Simulation summary

Cu$_{3}$GaAl$_{2}$Se$_{6}$ (copper gallium aluminum selenide) [C2], positive charge carriers (holes) / HSE06+SOC / highest power factor over relaxation time (300 K): 8.3 ×10¹⁰ W/(m K² s) / highest power factor over relaxation time (600 K): 27 ×10¹⁰ W/(m K² s) / highest power factor over relaxation time (900 K): 45 ×10¹⁰ W/(m K² s)
MgB$_{7}$ (magnesium boride) [Imma], Si replacing B, 8h position, fractional coordinates 0, 0.14, 0.38 / HSE06 (remark: further charges may be stable) / transition level above valence band (+1/0): 2.15 eV / transition level below conduction band (+1/0): 0.01 eV
Ac$_{4}$Ti$_{4}$O$_{11}$ (actinium titanium oxide) [Pm] / r2SCAN+U / energy above hull: 39 meV/atom / density: 8.08 g/cm³ / formation energy with spin-orbit coupling: -3.408 eV/atom
Mn-Ni-Al compound MnNi$_{3}$Al$_{2}$ [P$\bar{3}$m1] / r²SCAN / field gradient Vzz (Mn): -0.62 ×10²¹ V/m² / field gradient's asymmetry (Mn): 0.00 / quadrupole coupling size (Mn): 4.93 MHz / highest NQR line (Mn): 1.48 MHz / field gradient Vzz (Al): 0.40 ×10²¹ V/m² / field gradient's asymmetry (Al): 0.00